Calculated properties

Calculations on ordered Ga$_{0.5}$Al$_{0.5}$N (Pmc2$_{1}$, no. 26) with r2SCAN yield a largest thickness-shear coupling k² of 3.2 %, a max. e31,f (clamped film) of 0.75 C/m2 and a maximum energy harvesting figure of merit of 6.3 GPa.
With r2SCAN, we obtain for LaY$_{3}$Sc$_{4}$O$_{12}$ (Pm, no. 6) a largest thickness-shear coupling k² of 0.4 %, a max. e31,f (clamped film) of 0.29 C/m2 and a maximum energy harvesting figure of merit of 0.3 GPa.
With r²SCAN+U and HSE06, we obtain for Ba$_{3}$YFe$_{2}$O$_{9}$ (P3m1, no. 156) a largest thickness-shear coupling k² of 0.3 %, a max. e31,f (clamped film) of 0.45 C/m2 and a maximum energy harvesting figure of merit of 0.64 GPa.
Calculations on CaAlAsO (P6$_{3}$mc, no. 186) with r2SCAN yield a largest thickness-shear coupling k² of 4.6 %, a max. e31,f (clamped film) of 0.59 C/m2 and a maximum energy harvesting figure of merit of 3.7 GPa.
With r2SCAN, we obtain for MgIn2O4 (P4122) a largest thickness-shear coupling k² of 0.0 %, a max. e31,f (clamped film) of 0.01 C/m2 and a maximum energy harvesting figure of merit of 0 GPa.
With r2SCAN, we obtain for Hg$_{3}$AsS$_{4}$Br (P6$_{3}$mc, no. 186) a largest thickness-shear coupling k² of 1.6 %, a max. e31,f (clamped film) of 0.12 C/m2 and a maximum energy harvesting figure of merit of 0.15 GPa.
Calculations on copper(I) tetraiodomercurate(II) (P-42m, no. 111) with r²SCAN+rVV10 and r²SCAN yield a largest thickness-shear coupling k² of 8.4 %, a max. e31,f (clamped film) of 0.31 C/m2 and a maximum energy harvesting figure of merit of 1.1 GPa.
With r²SCAN+U and HSE06, we obtain for Li2FeSiO4 (Pmn21) a largest thickness-shear coupling k² of 12.7 %, a max. e31,f (clamped film) of 1.07 C/m2 and a maximum energy harvesting figure of merit of 15.4 GPa.
With r²SCAN+rVV10 and HSE06, we obtain for Mg$_{4}$MnTe$_{5}$ (I-4, no. 82) a largest thickness-shear coupling k² of 1.4 %, a max. e31,f (clamped film) of 0.14 C/m2 and a maximum energy harvesting figure of merit of 0.3 GPa.
Calculations on K$_{4}$Al$_{3}$Si$_{3}$O$_{12}$Cl sodalite with r2SCAN yield a largest thickness-shear coupling k² of 0.0 %, a max. e31,f (clamped film) of 0.01 C/m2 and a maximum energy harvesting figure of merit of 0 GPa.
With r²SCAN+rVV10 and r²SCAN, we obtain for Sr$_{3}$Ca$_{3}$As$_{4}$P$_{2}$ (P-62m, no. 189) a largest thickness-shear coupling k² of 1.0 %, a max. e31,f (clamped film) of 0.21 C/m2 and a maximum energy harvesting figure of merit of 0.52 GPa.
Calculations on ordered RuSe$_{0.5}$S$_{1.5}$ (P2$_{1}$, no. 4) with r2SCAN yield a largest thickness-shear coupling k² of 0.0 %, a max. e31,f (clamped film) of 0.09 C/m2 and a maximum energy harvesting figure of merit of 0.05 GPa.
With r²SCAN and HSE06, we obtain for SrCu$_{4}$TiO(PO$_{4}$)$_{4}$ (P42$_{1}$2, no. 90) a largest thickness-shear coupling k² of 0.4 %, a max. e31,f (clamped film) of 0.21 C/m2 and a maximum energy harvesting figure of merit of 0.48 GPa.
Calculations on apatite-type Ba$_{5}$Os$_{3}$O$_{15}$Cl with r²SCAN and HSE06 yield a largest thickness-shear coupling k² of 1.8 %, a max. e31,f (clamped film) of 0.17 C/m2 and a maximum energy harvesting figure of merit of 0.31 GPa.
With r2SCAN, we obtain for Cu4SnP10 (R3m) a largest thickness-shear coupling k² of 0.2 %, a max. e31,f (clamped film) of 0.29 C/m2 and a maximum energy harvesting figure of merit of 0.64 GPa.
With r2SCAN, we obtain for Ga2Se2S (Cc) a largest thickness-shear coupling k² of 1.2 %, a max. e31,f (clamped film) of 0.16 C/m2 and a maximum energy harvesting figure of merit of 0.24 GPa.